MgPd5Ag2 [I4/mmm]; HISS; volume of the conventional unit cell 252.2 Å³; number of formula units Z 2
SiNF [Pca21]; r2SCAN; volume of the unit cell (12 atoms) 143.8 Å³